With r²SCAN, we obtain for the (101) facet of tetragonal NiZnAl4 intermetallic (#123) (no spin) a work function of 4.15 eV.
With r2SCAN+rVV10, we obtain for orthorhombic Y3InSe (yttrium indium selenide) (#62) a mean Bader basin volume (Y) of 20.4 Å³, a mean Bader basin volume (In) of 44.4 Å³ and a mean Bader basin volume (Se) of 30.6 Å³.
With rev-vdW-DF2, we obtain for tetragonal La4PtZn3 intermetallic (#123) a density of states within about 0.4 eV of the Fermi level of 0.877 states/eV per atom.
With r²SCAN, we obtain for the (001) facet of tetragonal V5SiB2 (#140) (top layer a half-occupied layer of Si, then 2 V) a tensile surface stress averaged over directions of 2.5 N/m.
Calculations on a Na substitutional on Sr (NaSr) in rock salt strontium sulfide (#225) with r2SCAN+rVV10 with HSE06 band edges (remark: further charges may be stable) yield a transition level above valence band (0/-1) of 0.51 eV and a transition level below conduction band (0/-1) of 2.94 eV.
With r²SCAN, we obtain for tetragonal PuPd6Au intermetallic (#123) a plasma frequency of 4.16 eV, a rms Fermi velocity of 5.89 ×10⁵ m/s, a resistivity times mean free path of 18.6 ×10⁻¹⁶ Ω m², a lowest plasma frequency of 3.56 eV, a highest plasma frequency of 4.43 eV and a resistivity times mean free path along best axis of 17.3 ×10⁻¹⁶ Ω m².
Calculations on hexagonal W5O2N6 (#194) with HSE yield a calculated least direct gap of 0.28 eV, a density of 12.19 g/cm³ and an energy above competing phases of 1 meV/atom.
With r2SCAN+rVV10, we obtain for monoclinic NaCrSnSe4 (sodium chromium tin selenide) (#6) a mean Bader basin volume (Na) of 10.3 Å³, a mean Bader basin volume (Cr) of 10.8 Å³, a mean Bader basin volume (Sn) of 16.3 Å³ and a mean Bader basin volume (Se) of 33.6 Å³.
With HSE, we obtain for MnTa2O6 (P42/mnm) a sizes of the largest moments within atomic spheres (Mn) of 4.21 μB.
With r2SCAN with HSE06 band edges, we obtain for a Mg substitutional on La (MgLa) in monoclinic Ba2LaBiO6 (barium lanthanum bismuth oxide) (#12) a unpaired electrons (charge +2) of 1, a unpaired electrons (charge +1) of 0.00 and a unpaired electrons (charge -1) of 0.00.
With r²SCAN, we obtain for monoclinic KNaAgF6 (potassium sodium silver fluoride) (#5) a mean electron mass of 39.00 m_e.
With r²SCAN, we obtain for orthorhombic HfZr3Mo2Ge4 (hafnium zirconium molybdenum germanide) (#38) an energy of formation of -0.73 eV/atom.